First-principles data

Calculations on Zr2Zn2GaGe (P-6m2) with optPBE-vdW yield a unit cell volume (6 atoms) of 105.2 Å³ and a volume per atom of 17.54 Å³.